Formula & Symmetry & System & Theory & Remark & Result \\
\hline
TaIr & Pnma & - & DFT (PBEsol) & - & DOS near E$_{F}$ (about ±0.2 eV) 0.550 states/eV per atom; VRH shear modulus G 97.40 GPa; VRH Young's modulus 260.2 GPa; Poisson's ratio ν$_{H}$ in the Hill approximation 0.336; longitudinal acoustic velocity (polycrystalline average) 4.495 km s⁻¹; polycrystalline shear wave velocity 2.236 km s⁻¹ \\
zirconium niobium selenide Zr$_{2}$NbSe$_{6}$ & #12 & free-standing 2D crystal, 2-layer-thick film & r²SCAN+SOC & - & DOS near E$_{F}$ (about ±0.2 eV) 0.364 states/eV per atom \\
Ti3Cu & Pm-3n & on the lattice of Ti3Pd & hybrid DFT (HSE06) & doubtful: the average over energy may be far from the value at the Fermi level itself, and can even change the other way & DOS near E$_{F}$ (about ±0.2 eV) 0.732 states/eV per atom \\
OsReO6 & - & sheet, +3.2% biaxial strain in its plane & r²SCAN+rVV10 & - & DOS near E$_{F}$ (about ±0.2 eV) 0.304 states/eV per atom; near-E$_{F}$ spin polarization 33.21 %; largest local spin magnetic moment μ$_{spin}$ 0.692 Bohr magnetons \\
1T-HfTe$_{2}$ & #164 & free-standing 2D crystal, 2-layer-thick film & r²SCAN+D3(BJ) & - & DOS near E$_{F}$ (about ±0.2 eV) 0.168 states/eV per atom \\
Hf-Au-Ag compound HfAuAg$_{4}$ & #216 & - & DFT-LDA & - & DOS near E$_{F}$ (about ±0.2 eV) 0.579 states/eV per atom \\
Sc6TeSe & Amm2 & +1% biaxial strain in the (001) plane & hybrid DFT (HSE06) & doubtful: the average over energy may be far from the value at the Fermi level itself, and can even change the other way & DOS near E$_{F}$ (about ±0.2 eV) 0.811 states/eV per atom \\
Sr-Ag-Al compound SrAg$_{3}$Al$_{2}$ & #191 & under uniaxial strain of -1.5% in the [0001] direction & r²SCAN+rVV10 & - & DOS near E$_{F}$ (about ±0.2 eV) 0.465 states/eV per atom; longitudinal stress in uniaxial tension (+) or compression (−) -1.602 GPa \\
orthorhombic Al$_5$Co$_2$IrNiRu & #38 & - & hybrid DFT (HSE06) & doubtful: the cells may be in different spin or electronic states, so their differences needn't come from the stated change & DOS near E$_{F}$ (about ±0.2 eV) 0.176 states/eV per atom \\
Mg6In2N & Fm-3m & - & DFT-LDA & - & DOS near E$_{F}$ (about ±0.2 eV) 0.439 states/eV per atom \\
Nb-W-Mo compound NbW$_{2}$Mo & #225 & - & r²SCAN-L & - & DOS near E$_{F}$ (about ±0.2 eV) 0.447 states/eV per atom; average electron speed at the Fermi level 7.706 10⁵ m/s \\
Au$_{3}$SeF$_{2}$ & #71 & - & HISS & - & DOS near E$_{F}$ (about ±0.2 eV) 0.132 states/eV per atom \\
trigonal BaSi2 & P-3m1 & +0.75% biaxial strain in the (10-10) plane & DFT (PBEsol) & - & DOS near E$_{F}$ (about ±0.2 eV) 0.374 states/eV per atom; average electron speed at the Fermi level 5.883 10⁵ m/s; E(ε) − E(0) 1.000 meV atom⁻¹; average in-plane stress (σ$_{xx}$ + σ$_{yy}$)/2 (tensile > 0) 0.737 GPa \\
AgSb$_{2}$PSe$_{2}$ & #119 & - & r²SCAN+rVV10 & - & DOS near E$_{F}$ (about ±0.2 eV) 0.377 states/eV per atom \\
TiNb3C2P2 & P3m1 & - & r²SCAN+SOC & - & DOS near E$_{F}$ (about ±0.2 eV) 0.274 states/eV per atom \\
Rh-Sn-Pb compound Rh$_{2}$Sn$_{3}$Pb & #42 & - & DFT (r2SCAN) & - & DOS near E$_{F}$ (about ±0.2 eV) 0.394 states/eV per atom \\
HfV2TaC4 & Pmm2 & on the lattice of TiV2TaC4 & DFT (r2SCAN) & - & DOS near E$_{F}$ (about ±0.2 eV) 0.372 states/eV per atom \\
Zr-Mg-Al compound Zr$_{2}$MgAl & #65 & - & N12-SX & - & DOS near E$_{F}$ (about ±0.2 eV) 0.498 states/eV per atom \\
Li-Ag compound LiAg$_{3}$ & #221 & constrained to the PtAg$_{3}$ lattice & WC & - & DOS near E$_{F}$ (about ±0.2 eV) 0.277 states/eV per atom; average electron speed at the Fermi level 9.760 10⁵ m/s \\
manganese nickel aluminum boride Mn$_{2}$NiAl$_{2}$B$_{2}$ & #65 & - & DFT (PBEsol) & - & DOS near E$_{F}$ (about ±0.2 eV) 0.488 states/eV per atom; near-E$_{F}$ spin polarization 2.71 %; largest local spin magnetic moment μ$_{spin}$ 0.098 Bohr magnetons \\
ZnMn2CrO6 & R3 & -0.75% biaxial strain in the (0001) plane & DFT (PBEsol) & doubtful: the average over energy may be far from the value at the Fermi level itself, and can even change the other way & DOS near E$_{F}$ (about ±0.2 eV) 0.275 states/eV per atom; near-E$_{F}$ spin polarization 89.53 % \\
Ba-Au-Ni-Sn compound BaAuNiSn$_{2}$ & #129 & (100) surface, 7.0 Å thin film & DFT-LDA & - & DOS near E$_{F}$ (about ±0.2 eV) 0.733 states/eV per atom \\
CuAl2-type Ta$_{2}$Ni & #140 & -1% (100) biaxial strain & DFT (PBEsol) & - & DOS near E$_{F}$ (about ±0.2 eV) 0.967 states/eV per atom; E(ε) − E(0) 3.384 meV atom⁻¹; average in-plane stress (σ$_{xx}$ + σ$_{yy}$)/2 (tensile > 0) -3.676 GPa \\
Cu$_{3}$AsTe$_{2}$Se$_{2}$ & #5 & - & DFT-LDA & - & DOS near E$_{F}$ (about ±0.2 eV) 0.363 states/eV per atom \\